DFT results

MEAM (force field) run on fct PtCo finished: conventional cell volume (Z = 1) = 27.01 Å³
HSE12 run on Au₂As [Fm-3m] finished: unit cell volume = 241.6 Å³, number of formula units Z = 4, volume per atom = 20.13 Å³
MACE-MPA-0+D3(BJ) (machine-learned potential) run on TaZnNO₂ [I4/mcm] finished: cell volume (20 atoms) = 229.2 Å³, volume per atom = 11.46 Å³
r²SCAN run on AgRb₂SbCl₆ [Fm-3m] finished: unit cell volume = 1195 Å³, number of formula units Z = 4, volume per atom = 29.87 Å³
r2SCAN+rVV10 run on BaAgBi [P63/mmc] finished: unit-cell volume (Z = 2) = 196.1 Å³, volume per atom = 32.68 Å³
PET-MAD-S 1.6 (machine-learned potential) run on GaBP₂ [P3m1] finished: conventional cell volume (4 atoms) = 62.92 Å³
HSE run on LiRbO [P4/nmm] finished: volume of the unit cell = 102.2 Å³, number of atoms in the cell = 6
GGA-PBEsol run on Cr₅SiB₂ [I4/mcm] finished: volume of the unit cell = 314.6 Å³, number of formula units Z = 4
vdW-DF-cx run on PbBaO₂ [C2/c] finished: unit cell volume (16 atoms) = 311.5 Å³
r²SCAN run on Ni₉Li₂Si₃O₁₆ [Cm] finished: cell volume (120 atoms) = 1079 Å³
HSE run on NbCrBa₂S₅O [I4mm] (remark: not the ground state; doubtful: it relaxed to a cell whose proportions differ from the given one's by over 8%) finished: volume of the conventional unit cell (Z = 2) = 441.1 Å³
rev-vdW-DF2 run on Bi2AsS2 [C2/m] finished: unit cell volume = 516.6 Å³, number of formula units Z = 4
GGA-PBEsol run on Ti₂ZrCaO₇ [C2] finished: cell volume = 305.9 Å³, number of atoms in the cell = 22, volume per atom = 13.91 Å³
r2SCAN+U+rVV10 run on Co₅Te₄O₁₁Cl₄ [P-1] finished: unit cell volume (Z = 2) = 780.0 Å³
MACE-MPA-0 (machine-learned potential) run on Bi₆Mg₄O₁₃ [Amm2] finished: unit-cell volume = 729.1 Å³, number of atoms in the cell = 46, volume per atom = 15.85 Å³
r2SCAN+U run on Cr₅Na₃O₈ [R-3m] finished: unit cell volume (hexagonal axes, 48 atoms) = 503.5 Å³
r2SCAN+U run on FeNdBa₂O₅ [P2₁/c] finished: unit cell volume (36 atoms) = 625.3 Å³, volume per atom = 17.37 Å³
HSE run on K2TiO2(O2) [Pbcn] finished: unit cell volume = 418.3 Å³, number of atoms in the cell = 28, volume per atom = 14.94 Å³
r²SCAN run on Ga₄Au [Im-3m] finished: unit-cell volume (10 atoms) = 215.6 Å³, volume per atom = 21.56 Å³
LDA run on SnSSe [P3m1] finished: volume of the conventional unit cell = 138.1 Å³, number of atoms in the cell = 6, volume per atom = 23.01 Å³
vdW-DF2 run on SrLiNaSiO₄ [I-4] finished: conventional cell volume = 202.6 Å³, number of formula units Z = 2, volume per atom = 12.66 Å³
r²SCAN run on AlGa₃N₄ [Pm] finished: cell volume = 89.04 Å³, number of atoms in the cell = 8
GGA-PBEsol run on YRu2AsP [I4mm] finished: conventional cell volume (10 atoms) = 161.8 Å³
HSE run on Mo₃V₃N₄ [P4mm] finished: unit cell volume (Z = 1) = 101.1 Å³